r2SCAN with spin–orbit coupling gives holes in BaB2S4 [Cc, No. 9] a max. power factor/τ (T = 300 K) of 15 ×10¹⁰ W/(m K² s), a max. power factor/τ (T = 600 K) of 20 ×10¹⁰ W/(m K² s) and a max. power factor/τ (T = 900 K) of 20 ×10¹⁰ W/(m K² s).

r2SCAN meta-GGA predicts that AlV4S8 [F-43m] has an E_form of -1.21 eV per atom.

r2SCAN+U gives Sr2MnAlO5 [Ima2, No. 46] a P_s of 2.3 μC/cm2 and a ferroelectric switching barrier (upper bound) of 15.7 meV atom⁻¹.

r2SCAN+rVV10 gives Pm-3m BaNbO3(100) on Fm-3m CaSe(100) a shortest distance across the interface of 2.62 Å and an interface dipole (ID) of -0.690 eV.

HSE06 hybrid DFT predicts that a zinc interstitial (Zn_i) in ZnWO4 [P2/c, No. 13] (remark: further charges may be stable) has a trap level E_t − E_v (2+/+) of 3.64 eV and a trap depth E_c − E_t (2+/+) of 0.74 eV.

r2SCAN+rVV10 predicts that the cubic CdF2(110)/cubic Ca3BiN(110) interface has an ideal work of separation (W_sep) of 2.54 J m-2 and a shortest distance across the interface of 2.21 Å.

r2SCAN meta-GGA gives Rb3Ag2CaF9 [P-3m1, No. 164] a magnetization M of 0.00 μB/atom.

PBEsol on HSE06 bands gives n-type carriers in Al4CO4 [Cmc2_1, No. 36] a total density-of-states effective mass at room temperature of 0.40 m0, an effective DOS at room temperature of 0.63 ×10¹⁹ per cm³, a modelled thermoelectric power at 1 × 10¹⁸ carriers/cm³ and 300 K of -330 μV K⁻¹, a modeled maximum power factor at room temperature of 6.4 μW/(cm K²), an ε_∞ of 3.00 and a static dielectric constant of 5.9.